Simulation summary

ZrTe4 in P4/mcc / PBEsol+SOC / energy below which phonons contribute half of the electrical resistivity at 77 K: 9.2 meV